Computed values

## CaReBr6 in R-3
r²SCAN+rVV10 shifted to the HSE06 gap results
long-wavelength index of refraction: 2.15
high-frequency relative permittivity: 4.61
refractive index at 589 nm: 2.30
long-wavelength refractive-index anisotropy: 0.021
birefringence (λ = 589 nm): 0.046
lowest photon energy with direct absorption coefficient α_dir ≥ 1 μm⁻¹: 2.62 eV

## monoclinic RbTl2GeS3 in C2/m
r²SCAN+rVV10 shifted to the HSE06 gap results
long-wavelength index of refraction: 2.46
high-frequency relative permittivity: 6.04
refractive index at 589 nm: 2.68
long-wavelength refractive-index anisotropy: 0.052
birefringence (λ = 589 nm): 0.093
lowest photon energy with direct absorption coefficient α_dir ≥ 1 μm⁻¹: 2.52 eV

## trigonal NaHgNpCl6 in P312
r²SCAN+rVV10 shifted to the HSE06 gap results
long-wavelength index of refraction: 2.49
high-frequency relative permittivity: 6.19
refractive index at 589 nm: 1.68
long-wavelength refractive-index anisotropy: 0.071
birefringence (λ = 589 nm): 0.070
lowest photon energy with direct absorption coefficient α_dir ≥ 1 μm⁻¹: 1.07 eV

## tetragonal Sr8As5Cl in I-4
r²SCAN+rVV10 shifted to the HSE06 gap results
long-wavelength index of refraction: 2.72
high-frequency relative permittivity: 7.37
refractive index at 589 nm: 3.33
long-wavelength refractive-index anisotropy: 0.054
birefringence (λ = 589 nm): 0.215
lowest photon energy with direct absorption coefficient α_dir ≥ 1 μm⁻¹: 1.99 eV

## monoclinic CsRbHfO3 in C2/c
r²SCAN shifted to the HSE06 gap results
long-wavelength index of refraction: 1.76
high-frequency relative permittivity: 3.10
refractive index at 589 nm: 1.79
long-wavelength refractive-index anisotropy: 0.056
birefringence (λ = 589 nm): 0.058
Abbe number Vd: 43

## SrZrO3 in Pnma
r²SCAN shifted to the HSE06 gap results
long-wavelength index of refraction: 1.98
high-frequency relative permittivity: 3.93
refractive index at 589 nm: 2.02
long-wavelength refractive-index anisotropy: 0.010
birefringence (λ = 589 nm): 0.011
Abbe number Vd: 38

## monoclinic Fr2Np2O7 in C2/m
r²SCAN shifted to the HSE06 gap results
long-wavelength index of refraction: 1.92
high-frequency relative permittivity: 3.69
refractive index at 589 nm: 1.97
long-wavelength refractive-index anisotropy: 0.128
birefringence (λ = 589 nm): 0.149
Abbe number Vd: 24

## cubic K2CuRhCl6 in Fm-3m
r²SCAN shifted to the HSE06 gap results
long-wavelength index of refraction: 2.44
high-frequency relative permittivity: 5.93
refractive index at 589 nm: 3.07
lowest photon energy with direct absorption coefficient α_dir ≥ 1 μm⁻¹: 2.36 eV
theoretical blueshift of the absorption onset from the bandgap: 0.90 eV
lowest photon energy with direct absorption coefficient α_dir ≥ 10 μm⁻¹: 2.43 eV